We ran r²SCAN on WCo$_2$ (P6$_3$/mmc, hexagonal) and found that its Curie temperature T$_C$ is 1200 K, its MFA critical temperature T$_c$ is 1560 K, its Weiss constant θ is 1550 K and its energy width of the spin-wave spectrum is 675 meV. We ran r²SCAN+U on SrVMoO$_6$ (P1, triclinic) and found that its Curie temperature T$_C$ is 6.3 K, its MFA critical temperature T$_c$ is 9.6 K, its Weiss constant θ is 9.6 K, its energy width of the spin-wave spectrum is 8.1 meV, its magnon stiffness constant D is 16 meV Å² and its A$_{ex}$ is 0.05 pJ/m. When TlVHCl$_6$ (P1, triclinic) is calculated with r²SCAN+U+rVV10, the Curie temperature T$_C$ is 4.1 K, the MFA critical temperature T$_c$ is 5.4 K, the Weiss constant θ is 5.4 K, the energy width of the spin-wave spectrum is 5.2 meV, the magnon stiffness constant D is 20 meV Å² and the A$_{ex}$ is 0.04 pJ/m. When Cu$_2$MnSbO$_4$ (P$\bar{3}$m1, trigonal) is calculated with r²SCAN, the Curie temperature T$_C$ is 350 K, the MFA critical temperature T$_c$ is 663 K, the Weiss constant θ is 663 K and the energy width of the spin-wave spectrum is 125 meV. When K$_2$TaBr$_6$ (P2$_1$/c, monoclinic) is calculated with r²SCAN+rVV10, the Curie temperature T$_C$ is 20 K, the MFA critical temperature T$_c$ is 25 K, the Weiss constant θ is 25 K, the energy width of the spin-wave spectrum is 22 meV, the magnon stiffness constant D is 115 meV Å² and the A$_{ex}$ is 0.16 pJ/m. We ran r²SCAN+U on CaVMoO$_6$ (Cc, monoclinic) and found that its Curie temperature T$_C$ is 6.0 K, its MFA critical temperature T$_c$ is 8.6 K, its Weiss constant θ is 8.6 K, its energy width of the spin-wave spectrum is 7.7 meV, its magnon stiffness constant D is 17 meV Å² and its A$_{ex}$ is 0.06 pJ/m. When Y$_2$CrCoSi$_2$C (Cm, monoclinic) is calculated with r²SCAN, the Curie temperature T$_C$ is 204 K, the MFA critical temperature T$_c$ is 291 K and the Weiss constant θ is 93 K. We ran r²SCAN+U+rVV10 on Cs$_2$NiBr$_5$ (I4mm, tetragonal) and found that its Curie temperature T$_C$ is 74 K, its MFA critical temperature T$_c$ is 95 K, its Weiss constant θ is 95 K, its energy width of the spin-wave spectrum is 94 meV, its magnon stiffness constant D is 433 meV Å² and its A$_{ex}$ is 0.60 pJ/m.